DFT results

Ag4Sr3Zn2 [C2/m] / r²SCAN / Sr 4d projected DOS at the Fermi level (states/eV per Sr atom) 0.60 / Ag 4d projected DOS at the Fermi level (states/eV per Ag atom) 0.029 / Zn 3d projected DOS at the Fermi level (states/eV per Zn atom) 0.005
GaGeRhRu [F-43m] / r²SCAN / Ru 4d projected DOS at the Fermi level (states/eV per Ru atom) 0.50 / Rh 4d projected DOS at the Fermi level (states/eV per Rh atom) 0.30 / Ga 4s projected DOS at the Fermi level (states/eV per Ga atom) 0.038 / Ga 4p projected DOS at the Fermi level (states/eV per Ga atom) 0.046 / Ge 4s projected DOS at the Fermi level (states/eV per Ge atom) 0.061 / Ge 4p projected DOS at the Fermi level (states/eV per Ge atom) 0.044
Cu2La3P4Zn2 [P-3m1] / r²SCAN / La 5d projected DOS at the Fermi level (states/eV per La atom) 1.72 / La 4f projected DOS at the Fermi level (states/eV per La atom) 0.12 / Cu 3d projected DOS at the Fermi level (states/eV per Cu atom) 0.14 / Zn 3d projected DOS at the Fermi level (states/eV per Zn atom) 0.015 / P 3p projected DOS at the Fermi level (states/eV per P atom) 0.13
CrNi14V [P4/mmm] / r²SCAN / V 3d projected DOS at the Fermi level (states/eV per V atom) 0.81 / Cr 3d projected DOS at the Fermi level (states/eV per Cr atom) 1.53 / Ni 3d projected DOS at the Fermi level (states/eV per Ni atom) 1.20
Ni4Pd5Pt2 [C2/m] / r²SCAN / Ni 3d projected DOS at the Fermi level (states/eV per Ni atom) 0.91 / Pd 4d projected DOS at the Fermi level (states/eV per Pd atom) 0.54 / Pt 5d projected DOS at the Fermi level (states/eV per Pt atom) 0.62
As3AuSn4 [R3m] / r2SCAN+rVV10 / Au 5d projected DOS at the Fermi level (states/eV per Au atom) 0.084 / Sn 5s projected DOS at the Fermi level (states/eV per Sn atom) 0.066 / Sn 5p projected DOS at the Fermi level (states/eV per Sn atom) 0.22 / As 4s projected DOS at the Fermi level (states/eV per As atom) 0.045 / As 4p projected DOS at the Fermi level (states/eV per As atom) 0.11
Al3Co2CuZr3 [P-62m] / r²SCAN / Zr 4d projected DOS at the Fermi level (states/eV per Zr atom) 0.31 / Co 3d projected DOS at the Fermi level (states/eV per Co atom) 0.22 / Cu 3d projected DOS at the Fermi level (states/eV per Cu atom) 0.042 / Al 3p projected DOS at the Fermi level (states/eV per Al atom) 0.11
GeIr5Sc2Si2 [P4/mbm] / r²SCAN / Sc 3d projected DOS at the Fermi level (states/eV per Sc atom) 0.29 / Ir 5d projected DOS at the Fermi level (states/eV per Ir atom) 0.24 / Ge 4s projected DOS at the Fermi level (states/eV per Ge atom) 0.066 / Ge 4p projected DOS at the Fermi level (states/eV per Ge atom) 0.16 / Si 3p projected DOS at the Fermi level (states/eV per Si atom) 0.12
Sc3Ni2Rh [P4/mmm] / r²SCAN / Sc 3d projected DOS at the Fermi level (states/eV per Sc atom) 0.42 / Ni 3d projected DOS at the Fermi level (states/eV per Ni atom) 0.44 / Rh 4d projected DOS at the Fermi level (states/eV per Rh atom) 0.24
AsGeI2La4 [P2/m] / r2SCAN+rVV10 / I 5p projected DOS at the Fermi level (states/eV per I atom) 0.044
PtSr2Zn2 [C2/m] / r²SCAN / Sr 4d projected DOS at the Fermi level (states/eV per Sr atom) 0.73 / Pt 5d projected DOS at the Fermi level (states/eV per Pt atom) 0.17 / Zn 3d projected DOS at the Fermi level (states/eV per Zn atom) 0.007
AuPu2Tc [P4/mmm] / r²SCAN / Pu 6d projected DOS at the Fermi level (states/eV per Pu atom) 0.48 / Pu 5f projected DOS at the Fermi level (states/eV per Pu atom) 1.72 / Tc 4d projected DOS at the Fermi level (states/eV per Tc atom) 0.31 / Au 5d projected DOS at the Fermi level (states/eV per Au atom) 0.096
Al8Ca3Pd3 [C2/m] / r²SCAN / Ca 3d projected DOS at the Fermi level (states/eV per Ca atom) 0.25 / Pd 4d projected DOS at the Fermi level (states/eV per Pd atom) 0.11 / Al 3p projected DOS at the Fermi level (states/eV per Al atom) 0.24
η-Fe3Mo3N / r²SCAN / Mo 4d projected DOS at the Fermi level (states/eV per Mo atom) 0.98 / Fe 3d projected DOS at the Fermi level (states/eV per Fe atom) 0.68 / N 2p projected DOS at the Fermi level (states/eV per N atom) 0.12
Sr3Mg2In [P-3m1] / r²SCAN / Sr 4d projected DOS at the Fermi level (states/eV per Sr atom) 0.72 / In 5s projected DOS at the Fermi level (states/eV per In atom) 0.027 / In 5p projected DOS at the Fermi level (states/eV per In atom) 0.65
Pt2SnTb [P6_3/mmc] / r²SCAN / Tb 5d projected DOS at the Fermi level (states/eV per Tb atom) 0.50 / Pt 5d projected DOS at the Fermi level (states/eV per Pt atom) 0.20 / Sn 5s projected DOS at the Fermi level (states/eV per Sn atom) 0.034 / Sn 5p projected DOS at the Fermi level (states/eV per Sn atom) 0.55